Formula, Symmetry, Case, Method, Result
BaV(BO3)2, "R-3, #148", -, r²SCAN+U, hole mass (in the ab plane) 2.4 m_e
ScRh2Ga4, R-3m, -, r²SCAN, elastic constant C33 222.8 GPa; elastic constant C44 30.75 GPa; Poisson's ratio (Hill average) 0.364; longitudinal speed of sound in a polycrystal 4.901 km/s; transverse speed of sound in a polycrystal 2.269 km/s; elastic Debye temperature 302.6 K
Zr3Se2, I4/mmm, at 4.5 GPa, r²SCAN+D3(BJ)-ATM, calculated band gap 0.00 eV
Cu2SO4, Fddd, -, r²SCAN+rVV10, "electrons per atom (filled shells, Cu 3d) 9.7; band centre from the valence band top (filled shells, Cu 3d) -1.46 eV; electrons per atom (filled shells, S 3p) 1.2; band centre from the valence band top (filled shells, S 3p) -9.35 eV; electrons per atom (filled shells, O 2p) 4.7; band centre from the valence band top (filled shells, O 2p) -6.05 eV"
(001)-oriented TaNb2Mo3 surface, "Pmma, #51", 9.6 Å film, HSE, work function 3.69 eV
"P-4m2 InGaAs2(112) [zincblende (110)] on I-42d CuAlTe2(110), fit 2", -, -, r²SCAN+rVV10, work of separation 1.22 J/m²; shortest distance across 2.34 Å; interface dipole -0.08 eV
ramsdellite TiO2, "Pnma, #62", "+3% uniaxial strain along [010], other dimensions held", PET-OMAD-S (machine-learned potential), "energy relative to the unstrained cell 10.34 meV/atom; uniaxial stress, positive in tension 9.681 GPa"
ZnAl4S7, "Pmn2_1, #31", -, r²SCAN+rVV10, isochoric specific heat at 298 K 0.634 J/(g K)
Ca2CuO2Br2, I4/mmm, -, r²SCAN+rVV10, highest phonon frequency 663 cm-1; highest longitudinal phonon frequency at gamma 662 cm-1; mean phonon frequency 224 cm-1; Debye temperature of the mean phonon frequency 430 K; widest phonon gap 9 cm-1; zero point energy 41.7 meV/atom
(100)-oriented Fe2CoPt surface, "I-4m2, #119", 5.4 Å film, r²SCAN, work function 4.46 eV
Ba6Ga5N, R-3c, -, r²SCAN, formation energy -0.57 eV/atom
Fr3LaCl6, "P4_2/m, #84", -, r²SCAN+rVV10, mean Bader charge (Fr) 0.88 e; mean Bader charge (La) 2.09 e; mean Bader charge (Cl) -0.79 e
α-BeH2, Ibam, -, HSE06+D3, calculated least direct gap 6.49 eV
CaGeSe2, "Pmc2_1, #26", -, r²SCAN, electron density of states mass 0.41 m_e; effective density of conduction states at 300 K 6.5e+18 per cm³; distance to the next conduction band 0.37 eV; hole mass 0.45 m_e; hole density of states mass 0.70 m_e; effective density of valence states at 300 K 1.5e+19 per cm³
ScRhNi2, "P4/mmm, #123", -, r²SCAN+rVV10, magnetic moment 0.28 μB/atom
triclinic Cu4O(AsO4)2, -, -, r²SCAN shifted to the HSE06 gap, refractive index at long wavelengths 1.93; electronic permittivity 3.73; refractive index at 589 nm 1.99; birefringence at long wavelengths 0.139; birefringence at 589 nm 0.163; Abbe number 20